## C₆H₁₂F₆O₈S₄Sr (C2/c)
r²SCAN+rVV10 shifted to the HSE06 gap results
n(0): 1.57
optical permittivity ε_opt: 2.45
n at 589 nm: 1.58
long-wavelength Δn: 0.038
Δn(589 nm): 0.040
reciprocal dispersive power: 67

## AcGeMoO₆ (P312)
r²SCAN+U shifted to the HSE06 gap results
n(0): 2.11
optical permittivity ε_opt: 4.44
n at 589 nm: 2.22
long-wavelength Δn: 0.061
Δn(589 nm): 0.129
direct absorption onset at α = 1 μm⁻¹: 2.25 eV

## Cl₈H₂HgPu (P-1)
r²SCAN+rVV10 shifted to the HSE06 gap results
n(0): 1.84
optical permittivity ε_opt: 3.40
n at 589 nm: 1.90
long-wavelength Δn: 0.136
Δn(589 nm): 0.163
direct absorption onset at α = 1 μm⁻¹: 2.89 eV

## pseudowollastonite (CaSiO3) (C2/c)
r²SCAN shifted to the HSE06 gap results
n(0): 1.63
optical permittivity ε_opt: 2.65
n at 589 nm: 1.64
long-wavelength Δn: 0.033
Δn(589 nm): 0.035
reciprocal dispersive power: 67
expt.: CaSiO3 (wollastonite, P-1): size of the birefringence 0.014 (single crystal, at 589 nm); CaSiO3 (wollastonite, triclinic, P-1): refractive index 1.63 (at 589 nm, mean index)